| crystal | symmetry | method | plasma frequency [eV] | rms Fermi velocity [×10⁵ m/s] | resistivity times mean free path [×10⁻¹⁶ Ω m²] | lowest plasma frequency [eV] | highest plasma frequency [eV] | resistivity times mean free path along best axis [×10⁻¹⁶ Ω m²] |
|---|---|---|---|---|---|---|---|---|
| intermetallic Ba₃CaMg₈ | R3m, rhombohedral | r²SCAN | 2.91 | 3.30 | 21.2 | 2.64 | 3.04 | 19.7 |
| intermetallic CaRh₂Al₂ | P4/mbm, tetragonal | r²SCAN | 4.50 | 6.90 | 17.3 | 4.45 | 4.60 | 15.6 |
| intermetallic Nb₄W₅Mo | P4/mmm, tetragonal | r²SCAN | 7.25 | 8.71 | 8.66 | 6.69 | 7.52 | 8.01 |
| Sr2PdGe2 | C2/m | r²SCAN | 2.65 | 3.70 | 29.3 | 1.12 | 3.47 | 18.0 |
| lanthanum iron aluminum germanide La₂FeAl₄Ge₂ | I4/mmm, tetragonal | r²SCAN | 2.22 | 3.75 | 40.9 | 1.52 | 2.50 | 33.8 |
| Th3Tl5 | Cmcm | r²SCAN | 2.62 | 3.72 | 28.7 | 2.56 | 2.67 | 28.2 |
| yttrium sulfide Y₂S | P-3m1, trigonal | r²SCAN+rVV10 | 1.73 | 2.41 | 45.1 | 1.43 | 1.86 | 37.2 |
| La4Bi2N | P21/m | r²SCAN+rVV10 | 1.45 | 2.12 | 53.6 | 0.89 | 2.11 | 26.9 |
| Ta2RhAl3 | P63/mmc | r²SCAN | 3.31 | 3.37 | 16.3 | 2.88 | 4.02 | 11.7 |
| intermetallic Y₅PdAu₄ | P4/mmm, tetragonal | r²SCAN | 4.83 | 6.02 | 13.4 | 3.90 | 5.24 | 11.4 |
| intermetallic Ag₃Zn₄Ga₂ | P3m1, trigonal | r²SCAN | 6.76 | 10.4 | 12.2 | 6.72 | 6.77 | 11.3 |
| intermetallic AmIrIn | P-62m, hexagonal | r²SCAN | 1.62 | 1.72 | 35.1 | 1.60 | 1.64 | 33.8 |
| intermetallic Mg₄Ga₂Al | P-1, triclinic | r²SCAN | 5.77 | 8.52 | 13.6 | 4.65 | 6.50 | 11.2 |
| intermetallic Sc₅Mg₂Ir₂Pd | P4/mbm, tetragonal | r²SCAN | 2.59 | 2.32 | 20.5 | 1.94 | 3.55 | 14.4 |
| intermetallic Fe₅CoPt₂ | I4/mmm, tetragonal | r²SCAN | 6.02 | 5.54 | 9.95 | 5.82 | 6.41 | 9.81 |
| manganese iron boride MnFeB | Pnma, orthorhombic | r²SCAN | 3.90 | 3.88 | 13.1 | 3.53 | 4.30 | 10.4 |